DFT results

With PBEsol, we obtain for trigonal EuMg₂Sb₂ (space group P-3m1) a unit cell volume of 141.7 Å³, a number of atoms in the cell of 5 and a volume per atom of 28.34 Å³.

Calculations on monoclinic terbium niobate with PBEsol yield a cell volume V of 293.5 Å³ and a number of atoms in the cell of 24.

Calculations on K3VO4 (space group P213) with r2SCAN+rVV10 yield a conventional cell volume of 550.1 Å³ and a number of atoms in the cell of 32.

With r2SCAN, we obtain for monoclinic CrNiSi₂ (space group P2₁) a volume of the conventional unit cell (Z = 4) of 187.5 Å³.

With PET-OMat-S+D3(BJ) (machine-learned potential), we obtain for trigonal CdZn₃S₂Se₂ (space group P3m1) a unit cell volume of 179.2 Å³, a number of formula units Z of 1 and a volume per atom of 22.40 Å³.

Calculations on Au3Al5 (space group Pmmm) with MS-PBEl yield a unit cell volume of 129.7 Å³ and a number of atoms in the cell of 8.

Calculations on hexagonal rubidium graphite (space group P6/mmm) with LDA yield a cell volume V (9 atoms) of 116.1 Å³.

With LDA, we obtain for rock-salt TaC (space group Fm-3m) a unit cell volume (Z = 4) of 85.86 Å³.

Calculations on tetragonal Cu₄Au₂Zn (space group I4/mmm) with r2SCAN yield a cell volume V of 204.3 Å³, a number of atoms in the cell of 14 and a volume per atom of 14.59 Å³.

Calculations on cubic HfZrMoIr (space group F-43m) with PBEsol yield a volume of the unit cell (Z = 4) of 275.6 Å³.

Calculations on monoclinic ZnGaAlSiN₄ (space group Pc) with r2SCAN+rVV10 yield a unit cell volume (16 atoms) of 168.3 Å³.

With r2SCAN+rVV10, we obtain for monoclinic CuNi(OH)₂F₂ (space group P2₁) a unit cell volume of 135.5 Å³ and a number of atoms in the cell of 16.

With rev-vdW-DF2, we obtain for V2Ti2S5Se3 (space group Pm) a conventional cell volume of 225.7 Å³ and a number of atoms in the cell of 12.

With AM05, we obtain for rhombohedral nickel subsulfide a unit cell volume (hexagonal axes) of 192.2 Å³ and a number of atoms in the cell of 15.

Calculations on monoclinic NaSrTiOsO₆ (space group C2/m) with r2SCAN+U yield a unit cell volume of 466.8 Å³, a number of formula units Z of 4 and a volume per atom of 11.67 Å³.

Calculations on trigonal Sn₄S₄Te₃Se (space group P3m1) with PBE+D3(BJ) yield a conventional cell volume of 310.5 Å³ and a number of formula units Z of 1.